| formula | space group | functional | result |
|---|---|---|---|
| intermetallic Ti3TaMn4 | Pmmm | r2SCAN | E_hull 9 meV/atom; E_coh 4.48 eV/atom; density of states at the Fermi level 0.65 per eV per atom; bare electronic specific heat coefficient γ 12.32 mJ/(mol K²); theoretical density 8.21 g/cc; formation energy E_f calculated with spin–orbit coupling (SOC) -0.121 eV/atom |
| Fe3Ru | P4/mmm | r2SCAN | E_hull 16 meV/atom; E_coh 5.06 eV/atom; density of states at the Fermi level 0.70 per eV per atom; bare electronic specific heat coefficient γ 6.64 mJ/(mol K²); theoretical density 8.99 g/cc |
| Co7Al | Fm-3m | r2SCAN | E_hull 69 meV/atom; E_coh 4.65 eV/atom; density of states at the Fermi level 0.72 per eV per atom; bare electronic specific heat coefficient γ 13.60 mJ/(mol K²); theoretical density 8.21 g/cc |
| intermetallic CaCu2In | Pmma | r2SCAN | E_hull 28 meV/atom; E_coh 3.35 eV/atom; density of states at the Fermi level 0.39 per eV per atom; bare electronic specific heat coefficient γ 3.68 mJ/(mol K²); theoretical density 6.12 g/cc |
| Zr6GeSb2 | P-62m | r2SCAN | E_hull 0.0 meV/atom; E_coh 5.59 eV/atom; density of states at the Fermi level 0.30 per eV per atom; bare electronic specific heat coefficient γ 6.30 mJ/(mol K²); theoretical density 7.27 g/cc; formation energy E_f calculated with spin–orbit coupling (SOC) -0.799 eV/atom |
| intermetallic MgNbRuRh | F-43m | r2SCAN | E_hull 2 meV/atom; E_coh 5.46 eV/atom; density of states at the Fermi level 0.11 per eV per atom; bare electronic specific heat coefficient γ 1.00 mJ/(mol K²); theoretical density 8.81 g/cc |
| Bi2CdNpO8 (bismuth cadmium neptunium oxide) | Cmmm | r2SCAN | E_hull 74 meV/atom; E_coh 4.46 eV/atom; density of states at the Fermi level 0.14 per eV per atom; bare electronic specific heat coefficient γ 3.8 mJ/(mol K²); theoretical density 8.36 g/cc; formation energy E_f calculated with spin–orbit coupling (SOC) -1.669 eV/atom |
| Zr2RuGe2 (zirconium ruthenium germanide) | C2/m | r2SCAN | E_hull 60 meV/atom; E_coh 5.89 eV/atom; density of states at the Fermi level 0.36 per eV per atom; bare electronic specific heat coefficient γ 4.20 mJ/(mol K²); theoretical density 7.98 g/cc |
| Ba2NiSi3 | P-62m | r2SCAN | E_hull 2 meV/atom; E_coh 4.34 eV/atom; density of states at the Fermi level 0.43 per eV per atom; bare electronic specific heat coefficient γ 6.06 mJ/(mol K²); theoretical density 4.73 g/cc |
| C2N3Sc8 | C2/m | r2SCAN | E_hull 23 meV/atom; E_coh 6.02 eV/atom; density of states at the Fermi level 0.31 per eV per atom; bare electronic specific heat coefficient γ 9.5 mJ/(mol K²); theoretical density 3.61 g/cc |
| Cs6Au2O (cesium gold oxide) | P21/c | r2SCAN | E_hull 29 meV/atom; E_coh 2.07 eV/atom; density of states at the Fermi level 0.61 per eV per atom; bare electronic specific heat coefficient γ 12.96 mJ/(mol K²); theoretical density 4.49 g/cc; formation energy E_f calculated with spin–orbit coupling (SOC) -0.515 eV/atom |
| La2RhPt | P21/m | r2SCAN | E_hull 10 meV/atom; E_coh 5.78 eV/atom; density of states at the Fermi level 0.53 per eV per atom; bare electronic specific heat coefficient γ 5.04 mJ/(mol K²); theoretical density 9.76 g/cc; formation energy E_f calculated with spin–orbit coupling (SOC) -1.011 eV/atom |
| intermetallic Tb2Pd2In | P4/mbm | r2SCAN | E_hull 0.0 meV/atom; density of states at the Fermi level 0.50 per eV per atom; bare electronic specific heat coefficient γ 5.95 mJ/(mol K²); theoretical density 9.76 g/cc |
| intermetallic La2PdSn | Amm2 | r2SCAN | E_hull 77 meV/atom; E_coh 4.64 eV/atom; density of states at the Fermi level 0.41 per eV per atom; bare electronic specific heat coefficient γ 3.84 mJ/(mol K²); theoretical density 7.11 g/cc; formation energy E_f calculated with spin–orbit coupling (SOC) -0.840 eV/atom |
| GaMo3Se3 (gallium molybdenum selenide) | P63/m | r2SCAN | E_hull 115 meV/atom; E_coh 4.35 eV/atom; density of states at the Fermi level 0.015 per eV per atom; bare electronic specific heat coefficient γ 0.28 mJ/(mol K²); theoretical density 6.59 g/cc |
| K3Cu2CrCl9 (potassium copper chromium chloride) | P-3m1 | r2SCAN+U | E_hull 27 meV/atom; density of states at the Fermi level 0.16 per eV per atom; bare electronic specific heat coefficient γ 5.7 mJ/(mol K²); theoretical density 2.97 g/cc |